Calculated properties

RbF (F-43m) by GGA-PBEsol => unit cell volume (8 atoms) 234.4 Å³, volume per atom 29.31 Å³
NbN (I41md) by AM05 => unit-cell volume 85.47 Å³, number of formula units Z 4
MgCd7Te8 (No. 121) by GGA-PBEsol => unit cell volume 1091 Å³, number of formula units Z 2
TiRu (No. 166) by GGA-PBEsol => volume of the conventional unit cell (hexagonal axes, Z = 3) 87.24 Å³